PBEsol+DMFT run on Tl2RuCl2Br4 (C2/m, no. 12), (001) surface plane, film thickness 11.6 Å finished: maximum long-time d-shell magnetic moment in the paramagnetic phase = 1.718 μ_B, largest instantaneous d-electron local moment = 2.118 μ_B
PBEsol+DMFT run on Ti3Cd2 (R-3m) finished: maximum long-time d-shell magnetic moment in the paramagnetic phase = 0.604 μ_B, largest instantaneous d-electron local moment = 1.812 μ_B, ratio of the quasiparticle effective mass to the band mass = 1.528
PBEsol+DMFT run on Cr3Mn (Cmcm, no. 63) finished: maximum long-time d-shell magnetic moment in the paramagnetic phase = 0.352 μ_B, largest instantaneous d-electron local moment = 1.978 μ_B, ratio of the quasiparticle effective mass to the band mass = 1.344
PBEsol+DMFT run on WNi2 (Immm, no. 71) finished: maximum long-time d-shell magnetic moment in the paramagnetic phase = 0.049 μ_B, largest instantaneous d-electron local moment = 1.046 μ_B, ratio of the quasiparticle effective mass to the band mass = 1.202
PBEsol+DMFT run on YNiP (P63/mmc) finished: maximum long-time d-shell magnetic moment in the paramagnetic phase = 0.034 μ_B, largest instantaneous d-electron local moment = 0.979 μ_B, ratio of the quasiparticle effective mass to the band mass = 1.077
PBEsol+DMFT run on ZrTiIr (Imma, no. 74) finished: maximum long-time d-shell magnetic moment in the paramagnetic phase = 0.133 μ_B, largest instantaneous d-electron local moment = 1.601 μ_B, ratio of the quasiparticle effective mass to the band mass = 1.080
PBEsol+DMFT run on CrNiSe2 (P-31m, no. 162), with the lattice vectors of TiCrSe2 finished: maximum long-time d-shell magnetic moment in the paramagnetic phase = 3.605 μ_B, largest instantaneous d-electron local moment = 3.792 μ_B
PBEsol+DMFT run on Mn3V2O8 (P-1, no. 2) finished: maximum long-time d-shell magnetic moment in the paramagnetic phase = 4.794 μ_B, largest instantaneous d-electron local moment = 4.816 μ_B
PBEsol+DMFT run on WTi2SiC4 (P3m1, no. 156) finished: maximum long-time d-shell magnetic moment in the paramagnetic phase = 0.098 μ_B, largest instantaneous d-electron local moment = 1.493 μ_B
PBEsol+DMFT run on VSnS4 (P21/c, no. 14), neutral S on the vanadium site (S_V), cell size N_atoms = 24 finished: maximum long-time d-shell magnetic moment in the paramagnetic phase = 1.331 μ_B, largest instantaneous d-electron local moment = 2.134 μ_B
PBEsol+DMFT run on NbAgSi2 (P4/nmm, no. 129) finished: maximum long-time d-shell magnetic moment in the paramagnetic phase = 0.057 μ_B, largest instantaneous d-electron local moment = 1.705 μ_B, ratio of the quasiparticle effective mass to the band mass = 1.064
PBEsol+DMFT run on Ta2NbPt3Al6 (Cmmm, no. 65) finished: maximum long-time d-shell magnetic moment in the paramagnetic phase = 0.128 μ_B, largest instantaneous d-electron local moment = 1.701 μ_B, ratio of the quasiparticle effective mass to the band mass = 1.026